DFT results

Ti6N [Cmmm] by MACE-MPA-0 (machine-learned potential) → lowest optical phonon frequency at Γ (imaginary shown as negative) 74.26 cm-1
InGaZnO4 [P2/m], N(O)–Sn(Ga) center, atomically ordered alloy by DFT (r2SCAN) → trap level Et − Ev (+/0) 0.51 eV